| compound | space group | functional | remark | result |
|---|---|---|---|---|
| vanadium(III) chloride | P-1 | r2SCAN+U | - | magnetic moment per formula unit 0.00 μB |
| Na12MgZn12In4Ge16 | I-43m | r2SCAN meta-GGA | - | magnetic moment 0.00 μB/formula unit |
| YHfO2N | P212121 | r2SCAN meta-GGA | - | magnetic moment 0.00 μB/formula unit |
| cubic antiperovskite Ca3SnO | - | DFT (PBE) | - | magnetic moment 0.00 μB/formula unit |
| lacunar spinel V4GeSe8 | F-43m | LDA+SOC | another spin order may be lower | magnetic moment 1.82 μB per formula unit |
| Li2AgPuCl6 | R3 | r2SCAN+U | - | magnetic moment 5.0 μB/formula unit |
| Cr3W3Pt2 | R32 | optB86b-vdW | another spin order may be lower | magnetic moment 2.29 μB/formula unit |
| L21 LaCu2In | - | DFT (PBEsol) | - | magnetic moment 0.00 μB/formula unit |
| Tl4MoS4 | P-43m | DFT-LDA | doubtful | total magnetic moment per formula unit 0.00 μB |
| Ti4Ge7TcF32 | Pm | r2SCAN+rVV10 | the magnetic order is undecided | total magnetic moment 5.00 μB/formula unit |
| Co4Pd3Ni3 | P3m1 | HISS | another spin order may be lower | total spin moment per formula unit 10.55 μB |
| LiMnPO4 | Pnma | revPBE+D3 | D3 may have made this false; in its own antiferromagnetic order | total spin moment 0.00 μB/formula unit |
| Fe3PbSn2 | P6/mmm | LDA (VWN) | not the ground state | total magnetization per formula unit 5.08 μB |
| IrTl2SbO8 | Cmmm | HSE06 hybrid DFT | another spin order may be lower | net magnetic moment 2.00 μB per formula unit |
| Hf4Al3SiC7 | P3m1 | r2SCAN meta-GGA | - | magnetic moment 0.00 μB per formula unit |
| Sr5As4 | Cmce | r2SCAN+rVV10 | - | magnetic moment 0.00 μB/formula unit |
| vacancy-ordered double perovskite cesium hafnium iodide | - | r2SCAN meta-GGA | - | magnetic moment 0.00 μB per formula unit |
| Fe6ZnSi | P2/m | TPSS | another spin order may be lower | total spin moment 13.43 μB/formula unit |
| 2H-barium manganite | P63/mmc | r2SCAN+rVV10 | - | magnetic moment per formula unit 0.00 μB |
| NdSb2O4Cl | P4/mmm | DFT (PBEsol) | another spin order may be lower | net moment per formula unit 2.94 μB |
| TiVCoB2 | Cmmm | r2SCAN meta-GGA | - | magnetic moment per formula unit 1.9 μB |
| In7Cr9S24 | Cm | r2SCAN meta-GGA | - | net moment 0.00 μB/formula unit |
| Na3AlF6 | P-31c | r2SCAN+rVV10 | - | magnetic moment 0.00 μB per formula unit |
| SrAg2S2 | I41/amd | r2SCAN meta-GGA | - | magnetic moment per formula unit 0.00 μB |